compound, space group, method, shear modulus [GPa], Young's modulus E [GPa], Poisson ratio, D_calc [g/cm3], bulk modulus under hydrostatic loading [GPa]
LaRuAsF, P4/nmm, DFT (r2SCAN), 56.3, 146, 0.29, 7.73, 113